Simulation summary

DFT-r2SCAN run on BaCuGa6 (P4/mmm, #123) finished: E above hull = 2 meV atom⁻¹, atomization energy per atom = 3.22 eV per atom, total density of states (TDOS) at EF = 0.24 per eV per atom, bare linear specific-heat coefficient γb = 4.56 mJ/(mol K²), density = 6.52 g/cm^3
DFT-r2SCAN run on CuNbTe2 (P21/m) finished: Cv (T = 50 K) = 35.6 J/(mol K), Cv (T = 100 K) = 70.8 J/(mol K), Cv (T = 200 K) = 90.8 J/(mol K), Cv (T = 298 K) = 95.6 J/(mol K), Cv (T = 600 K) = 98.8 J/(mol K), Cv (T = 1000 K) = 99.2 J/(mol K)
DFT-r2SCAN run on ScMgAu (Pnma) finished: E above hull = 0.0 meV atom⁻¹, atomization energy per atom = 3.72 eV per atom, total density of states (TDOS) at EF = 0.48 per eV per atom, bare linear specific-heat coefficient γb = 3.42 mJ/(mol K²), density = 7.48 g/cm^3, formation energy E_f calculated with spin–orbit coupling (SOC) = -0.695 eV per atom
DFT-r2SCAN run on Ag2MgCr2O8 (Amm2, #38) finished: Cv (T = 50 K) = 74 J/(mol K), Cv (T = 100 K) = 134 J/(mol K), Cv (T = 200 K) = 205 J/(mol K), Cv (T = 298 K) = 244 J/(mol K), Cv (T = 600 K) = 295 J/(mol K), Cv (T = 1000 K) = 313 J/(mol K)
DFT-r2SCAN run on Sc2HfRh5B2 (P4/mbm) finished: E above hull = 16 meV atom⁻¹, atomization energy per atom = 6.34 eV per atom, total density of states (TDOS) at EF = 0.19 per eV per atom, bare linear specific-heat coefficient γb = 4.5 mJ/(mol K²), density = 9.58 g/cm^3, formation energy E_f calculated with spin–orbit coupling (SOC) = -0.944 eV per atom
r2SCAN+rVV10 run on La2MgS4 (Pnma, #62) finished: vibrational entropy S_vib at T = 50 K = 28.0 J/(mol K), vibrational entropy S_vib at T = 100 K = 77.7 J/(mol K), vibrational entropy S_vib at T = 200 K = 165.2 J/(mol K), vibrational entropy S_vib at T = 298 K = 227.5 J/(mol K), vibrational entropy S_vib at T = 600 K = 343.7 J/(mol K), vibrational entropy S_vib at T = 1000 K = 431.9 J/(mol K)
DFT-r2SCAN run on CaY2Ga6 (P6/mmm) finished: E above hull = 16 meV atom⁻¹, atomization energy per atom = 3.74 eV per atom, total density of states (TDOS) at EF = 0.37 per eV per atom, bare linear specific-heat coefficient γb = 7.83 mJ/(mol K²), density = 5.49 g/cm^3
PBEsol+DMFT run on TiIrCo4 (F-43m, #216), uniaxial ε_[001] = +2.4%, ε⊥ = 0 finished: γ = 91.62 mJ/(mol K²)
DFT-r2SCAN run on CaPt4Sn12 (Im-3) finished: E above hull = 34 meV atom⁻¹, atomization energy per atom = 4.15 eV per atom, total density of states (TDOS) at EF = 0.46 per eV per atom, bare linear specific-heat coefficient γb = 18.5 mJ/(mol K²), density = 8.79 g/cm^3, formation energy E_f calculated with spin–orbit coupling (SOC) = -0.378 eV per atom
r2SCAN+rVV10 run on non-crystalline HfLuAlON (20.8 at.% Hf, 15.8 at.% Lu, 5 at.% Al, 29.2 at.% O and 29.2 at.% N) (remark: a learned potential made the glass) finished: vibrational entropy S_vib at 300 K = 2.60 k_B per atom, zero-point energy = 66.0 meV atom⁻¹
DFT-r2SCAN run on La3In4 (Immm) finished: E above hull = 37 meV atom⁻¹, atomization energy per atom = 3.69 eV per atom, total density of states (TDOS) at EF = 0.65 per eV per atom, bare linear specific-heat coefficient γb = 10.71 mJ/(mol K²), density = 6.52 g/cm^3
r2SCAN+rVV10 run on non-crystalline tin germanium zinc oxide (Ge/(Sn+Ge+Zn) = 0.22, Zn/(Sn+Ge+Zn) = 0.13) (remark: a learned potential made the glass) finished: vibrational entropy S_vib at 300 K = 2.37 k_B per atom, zero-point energy = 70.2 meV atom⁻¹